Crystal  Space group  Functional  Remark  Result
L11 CoPt  -  PET-OMat-S (machine-learned potential)  not the ground state  volume of the conventional unit cell (hexagonal axes) 81.47 Å³; number of formula units Z 3
Ti47AgIn16  Cm  r2SCAN meta-GGA  -  unit cell volume (Z = 2) 2341 Å³
monoclinic Ni₄MgLi₂O₈  C2/m, monoclinic  r2SCAN meta-GGA  -  cell volume (30 atoms) 264.0 Å³; volume per atom 8.800 Å³
orthorhombic AgAu₃Sr₂  Fmmm, orthorhombic  DFT (PBEsol)  -  unit cell volume 1183 Å³; number of formula units Z 8
monoclinic Sc₄PSeS₂  P2/m, monoclinic  PET-OMat-S (machine-learned potential)  -  cell volume (8 atoms) 150.2 Å³
monoclinic In₂Y₂Se₃S₃  Cm, monoclinic  rVV10  -  unit-cell volume 554.6 Å³; number of formula units Z 2
tetragonal Sn₇Si  I4̄2m, tetragonal  GFN1-xTB (tight binding)  doubtful  cell volume 337.7 Å³; number of formula units Z 2
orthorhombic V₃ZnO₇  Pnma, orthorhombic  r2SCAN+U  -  volume of the conventional unit cell (Z = 4) 535.9 Å³
cubic Pb₃HgSe₄  P4̄3m, cubic  PET-OMAD-S (machine-learned potential)  -  cell volume 288.5 Å³; number of formula units Z 1; volume per atom 36.06 Å³
tetragonal CuMoTi₂  P4/nmm, tetragonal  r2SCAN meta-GGA  -  unit cell volume 121.1 Å³; number of atoms in the cell 8
monoclinic GeSn₂N₄  P2₁/m, monoclinic  DFT-LDA  -  cell volume V 206.2 Å³; number of formula units Z 2
orthorhombic BiAuPd  Cmcm, orthorhombic  r2SCAN meta-GGA  -  conventional cell volume 248.3 Å³; number of atoms in the cell 12